Within r²SCAN, orthorhombic Y2Pt2Ga (Immm) is found to have an elastic constant (C11) of 198 GPa, an elastic constant (C12) of 91.0 GPa, an elastic constant (C13) of 97.9 GPa, an elastic constant (C22) of 230 GPa, an elastic constant (C23) of 69.7 GPa and an elastic constant (C33) of 168 GPa.
Within r²SCAN, rhombohedral Hg4ZnS3Se2 (R3m) (lattice parameters set to Cd4ZnS3Se2 values) is found to have a mean distance to the nearest neighbour of 2.496 Å and a mean distance from the Hg site to its 4 nearest neighbours of 2.575 Å.
triclinic NaTi4O8 (P-1) was studied in r²SCAN+U shifted to the HSE06 gap, where its refractive index at long wavelengths equals 2.52, its electronic permittivity equals 6.34, its refractive index at 589 nm equals 1.99, its birefringence at long wavelengths equals 0.302, its birefringence at 589 nm equals 0.405 and its onset of direct absorption at 1 per μm equals 1.07 eV.
Pt2Si(101) (I4/mmm)/Ir(111) (Fm-3m) was studied in r²SCAN+rVV10, where its work of separation equals 3.21 J/m², its shortest distance across equals 2.53 Å and its contact potential equals -0.538 eV.
Within r²SCAN, rhombohedral Pd3Pt2Cu6 (R-3m) is found to have a states at the Fermi level per eV per atom of its element (Pd 4d) of 0.63, a states at the Fermi level per eV per atom of its element (Pt 5d) of 0.47 and a states at the Fermi level per eV per atom of its element (Cu 3d) of 0.11.
Within r²SCAN+rVV10, tetragonal CuGaBr4 (P-42c) is found to have a mean Bader charge (Cu) of 0.55 e, a mean Bader charge (Ga) of 1.38 e and a mean Bader charge (Br) of -0.48 e.
Within r²SCAN, a (0001) slab of hexagonal UCuGa (P6_3/mmc) (top layer half a plane of U, then CuGa) is found to have a surface energy of 1.39 J/m².
Within GGA-PBEsol, monoclinic Rb2Zn2OSe2 (C2/m) is found to have a lowest optical phonon at the zone centre (negative if imaginary) of 68.02 cm⁻¹, a mean electronic relative permittivity of 4.916 and a long-wavelength refractive index (mean over directions) of 2.217.
Within GW (G0W0@r²SCAN), tetragonal KAuF4 (I4/mcm) is found to have a theoretical least direct gap of 6.95 eV, a quasiparticle weight at valence top of 0.80, a quasiparticle weight at conduction bottom of 0.82, a theoretical band gap with spin-orbit coupling of 6.82 eV and a theoretical least direct gap with spin-orbit coupling of 6.83 eV.
Within r²SCAN+rVV10 and r²SCAN, BiTeI (P3m1) is found to have a strongest infrared line of 61 cm-1, a strongest infrared line's intensity of 317 km/mol, a total infrared intensity of 550 km/mol and a highest polar longitudinal frequency of 156 cm-1.
Conduction-band electrons in orthorhombic Sn2(PO4)Cl (Ama2) was studied in r²SCAN with spin–orbit coupling, where its Seebeck coefficient at 300 K (doping 1e+18 per cm³) equals -514 μV/K, its Seebeck coefficient at 300 K (doping 1e+19 per cm³) equals -319 μV/K, its Seebeck coefficient at 300 K (doping 1e+20 per cm³) equals -146 μV/K and its Seebeck coefficient at 300 K (doping 1e+21 per cm³) equals -47 μV/K.
hexagonal Ru7Al (P-6m2) was studied in r²SCAN, where its density of states within about 0.2 eV of the Fermi level equals 0.759 states/eV per atom.
Within r²SCAN+rVV10, orthorhombic SrY2S4 (Cmcm) is found to have a mean Bader basin volume (Sr) of 18.7 Å³, a mean Bader basin volume (Y) of 14.4 Å³ and a mean Bader basin volume (S) of 31.0 Å³.
tetragonal ScW2Tc3 (P4/mmm) was studied in r²SCAN, where its mean Bader charge (Sc) equals 1.46 e, its mean Bader charge (W) equals 0.48 e and its mean Bader charge (Tc) equals -0.80 e.
Within HSE, the point defect Mo(Te) in tetragonal CdMoTeO6 (P-42_1m) (remark: further charges may be stable) is found to have a transition level above valence band (+2/+1) of 2.26 eV, a transition level below conduction band (+2/+1) of 2.07 eV, a transition level above valence band (+1/0) of 2.89 eV, a transition level below conduction band (+1/0) of 1.44 eV, a transition level above valence band (0/-1) of 3.35 eV and a transition level below conduction band (0/-1) of 0.97 eV.
Within GGA-PBEsol, monoclinic Mg2Hg4S3Se3 (P2/m) is found to have a lowest optical phonon at the zone centre (negative if imaginary) of -96.74 cm⁻¹.
sphalerite-type CdTe was studied in r²SCANh, where its isotropic shear modulus equals 14.8 GPa, its isotropic Young's modulus equals 39.6 GPa, its isotropic Poisson's ratio equals 0.338, its elastic constant C11 equals 52.5 GPa, its elastic constant C12 equals 34.8 GPa and its elastic constant C13 equals 34.8 GPa. In the lab, it shows a shear modulus of 14 GPa (polycrystal, 298 K), a Young's modulus of 37 GPa (zincblende), a Poisson's ratio of 0.41 (zincblende), a C11 of 53.5 GPa (cubic) and a C12 of 36.8 GPa (298 K).
cubic In2Si2O7 (Fd-3m) was studied in OFR2, where its energy of formation equals -2.25 eV per atom.
Within PET-OMat-S (machine-learned potential), La2NiPtGa4Al8 (I4/mmm) (remark: without LO-TO splitting) is found to have a top optical phonon of 340 cm⁻¹.
Within r²SCAN+rVV10, triclinic CrPS4 (P-1) is found to have a shear modulus of 12.4 GPa, a Young's modulus of 30.8 GPa, a Poisson ratio of 0.25, a density of 2.68 g/cm³, a hydrostatic bulk modulus of 15.1 GPa and a universal anisotropy index of 5.1. Experiment gives CrPS4 (C2) a density of 2.88 g/cm³ (directly measured density).
Within HSE, the point defect K(Cs) in rhombohedral CsMgH3 (R-3m) (3a position with (x, y, z) = (0, 0, 0)) is found to have a transition level above valence band (+2/0) of 1.04 eV and a transition level below conduction band (+2/0) of 2.63 eV.
NiPt2Au (P4/mmm) was studied in r²SCAN, where its field gradient Vzz (Ni) equals 0.71 ×10²¹ V/m², its field gradient's asymmetry (Ni) equals 0.00, its quadrupole coupling size (Ni) equals 2.78 MHz and its highest NQR line (Ni) equals 1.39 MHz.
Within r²SCAN, monoclinic K2Na2Gd4Nb2O13 (C2/c) is found to have a hole mass (along b) of 1.6 m_e and a hole mass (along c) of 5.4 m_e.
Within r²SCAN, tetragonal Sr5ZnGa2 (I4/mcm) is found to have an energy of formation of -0.29 eV per atom.
Within r²SCAN, monoclinic CoCrS3 (P2_1/m) is found to have a mean phonon frequency of 261 cm-1, a Debye temperature of the mean phonon frequency of 502 K, a widest phonon gap of 0 cm-1, a zero point energy of 48.6 meV/atom and an isochoric specific heat at 298 K of 0.523 J/(g K).
Within rVV10, monoclinic Ca3Tl3SeS2Cl3 (Cm) (uniaxial [100] strain of -1%) is found to have a lowest optical phonon at the zone centre (negative if imaginary) of 41.36 cm⁻¹.
rhombohedral Sc4Au3Ge (R-3m) was studied in r²SCAN, where its states at the Fermi level per eV per atom of its element (Sc 3d) equals 0.66, its states at the Fermi level per eV per atom of its element (Au 5d) equals 0.074, its states at the Fermi level per eV per atom of its element (Ge 4s) equals 0.015 and its states at the Fermi level per eV per atom of its element (Ge 4p) equals 0.23.
triclinic Rb2SnO2 (P-1) was studied in r²SCAN, where its energy above hull equals 0.0 meV/atom, its cohesive energy equals 3.60 eV/atom, its density equals 4.34 g/cm³ and its formation energy with spin-orbit coupling equals -1.513 eV/atom.
Ca2NiRh4As3 (P-4m2) was studied in r²SCAN, where its magnetisation equals 0.067 T and its spin polarisation at Fermi level equals 7 %.
monoclinic Na2MnHf2Se6 (C2/m) was studied in r²SCAN+rVV10, where its sizes of spin moments (with spin-orbit coupling, Mn) equals 4.41 μB.
Within HSE06+D3, orthorhombic ZnBeTe2 (Pna2_1) is found to have a theoretical band gap of 2.66 eV.
monoclinic RbKSb2S4 (C2) (+0.8% isotropic strain within the (001) plane) was studied in PBEsol+D3(BJ)+SOC, where its theoretical smallest direct gap equals 1.652 eV.